DFT results

Compound & Symmetry & Theory & Volume of the unit cell (Z = 1) [Å³] \\
\hline
MoNb₃W₂ & P2/m & r2SCAN meta-GGA & 100.6 \\